First-principles data

Cd4TeSe2S (space group I-42m), holes by r2SCAN + spin-orbit coupling (remark: The undoped crystal's own electrons and holes change the coefficient by 10 μV/K or more up to 10¹⁸ per cm³ at 900 K, and the second set's often at heavier doping and lower temperature too. Those values hang on the gap, and on giving electrons and holes the same relaxation time. r2SCAN usually makes a gap too narrow. HSE06 gives these bands a gap of 1.43 eV) -> maximum power factor divided by relaxation time at 300 K 6.7 ×10¹⁰ W/(m K² s), maximum power factor divided by relaxation time at 600 K 21 ×10¹⁰ W/(m K² s), maximum power factor divided by relaxation time at 900 K 38 ×10¹⁰ W/(m K² s)
BaNbO₆SrZr (space group P-3) by DFT (r2SCAN) -> magnetic moment per atom 0.00 μB/atom
BiGa₃PSb (space group P3m1) by HSEsol -> calculated Eg 0.00 eV
Y8BSe3S4 (space group R-3m) by DFT (r2SCAN) -> unscreened plasma frequency 3.01 eV, r.m.s. Fermi speed 5.33 ×10⁵ m/s, product of resistivity and mean free path 30.9 ×10⁻¹⁶ Ω m², lowest free-carrier plasma energy 2.91 eV, largest principal value of ωp 3.21 eV, product of bulk resistivity and mean free path (ρ0λ) along the optimal axis 27.8 ×10⁻¹⁶ Ω m²
TbNi2B2C (space group I4/mmm) by DFT (r2SCAN) -> unscreened Drude plasma frequency ħω_p 4.73 eV, smallest eigenvalue of the unscreened plasma frequency tensor 4.22 eV, lowest bulk plasmon energy 16.22 eV, opaque-surface solar absorptance α_sol 45 %, luminous transmittance T_lum for a 10 nm thin film 25 %, width of the hyperbolic region 0.00 eV
As₃SbTe₆ (space group P2₁/m) by r2SCAN+rVV10 -> mass density 5.90 g/cm3, decomposition energy ΔEd (compound minus competing phases) 31 meV/atom, E_coh 2.71 eV per atom
bcc Cs(111) on hexagonal BN(0001) by r2SCAN+rVV10 -> smallest cross-interface atomic separation 3.50 Å, interface dipole 0.63 eV
CsLa(SeO4)2 (space group P-3) by r2SCAN shifted to the HSE06 gap -> refractive index for 589 nm light polarised normal to the c axis 1.62, RI at 589 nm (along c) 1.65